First-principles data

crystal  space group  method  remark  result
rhombohedral LiTi8O13  R-3, no. 148  DFT (PBEsol)  -  unit-cell volume (hexagonal axes) 707.9 Å³; number of formula units Z 3
hexagonal RbLuS2  P6_3/mmc, no. 194  r2SCAN+rVV10  -  unit-cell volume 205.2 Å³; number of formula units Z 2
CsInBr2  R-3m  BLYP  -  unit-cell volume (hexagonal axes, Z = 3) 567.8 Å³
tetragonal Fe4Co3Pt  P4/mmm, no. 123  PET-OMat-S (machine-learned potential)  -  unit-cell volume 97.57 Å³; number of formula units Z 1
monoclinic V3Se4  C2/m, no. 12  DFT (r2SCAN)  not the ground state; doubtful: it relaxed to a cell whose proportions differ from the given one's by over 8%  unit-cell volume (14 atoms) 276.3 Å³
hexagonal CsPbCO3F  P-6m2, no. 187  WC  -  unit-cell volume 123.5 Å³; number of formula units Z 1
Ta3MoSiP3  Amm2  r2SCAN+D3(BJ)-ATM  -  unit-cell volume (16 atoms) 247.9 Å³; volume per atom 15.50 Å³
cubic MnFePtAl  F-43m, no. 216  r2SCAN+rVV10  doubtful: the run may have ended in a false, metastable or unconverged electronic or spin state  unit-cell volume 213.6 Å³; number of formula units Z 4
orthorhombic Ti13In3  Amm2, no. 38  DFT (r2SCAN)  -  unit-cell volume (Z = 2) 584.0 Å³
Sn2Si3C2Ge3  Cm  PET-OMat-S (machine-learned potential)  -  unit-cell volume (20 atoms) 382.4 Å³
HfTi2N  Cmmm  DFT (r2SCAN)  -  unit-cell volume 118.6 Å³; number of atoms in the cell 8
Mg2ScN2H  P-3m1  DFT (r2SCAN)  -  unit-cell volume (Z = 1) 66.90 Å³